Computed values

Q: What does DFT-HSE06 give for triclinic Gd<sub>3</sub>(BO<sub>3</sub>)S<sub>3</sub> (P-1)?
A: The theoretical least direct gap is 2.43 eV.

Task: estimate the r2SCAN+rVV10 result for RbAmPo2 (R-3m).
Answer: net magnetic moment 0.00 μB/atom

Task: estimate the r2SCAN+rVV10 result for amorphous Ge31Sb7Te32Se30 (remark: a learned potential made the glass; this method failed its lab check; its conductivities tend to be low).
Answer: Allen-Feldman thermal conductivity (100 K) 0.133 W/(m K), Allen-Feldman thermal conductivity (150 K) 0.139 W/(m K), Allen-Feldman thermal conductivity (200 K) 0.142 W/(m K), Allen-Feldman thermal conductivity (250 K) 0.143 W/(m K), Allen-Feldman thermal conductivity (400 K) 0.145 W/(m K) and Allen-Feldman thermal conductivity (500 K) 0.145 W/(m K)

Task: estimate the DFT-r2SCAN result for the 119Sn Mössbauer spectrum of orthorhombic CaPd<sub>3</sub>Sn<sub>2</sub> (Pnma).
Answer: mean isomer shift against CaSnO3 or SnO2 1.76 mm/s